Simulation summary

crystal, space group, method, remark, result
orthorhombic Pb2Na2K2PN3, Fmm2, PET-MAD-S 1.6 (machine-learned potential), -, volume of the conventional unit cell (Z = 4) 925.2 Å³; volume per atom 23.13 Å³
orthorhombic intermetallic In2Sc2Ni, Fmmm, MACE-MPA-0 (machine-learned potential), doubtful: it relaxed to a cell whose proportions differ from the given one's by over 8%, volume of the conventional unit cell (20 atoms) 409.6 Å³; volume per atom 20.48 Å³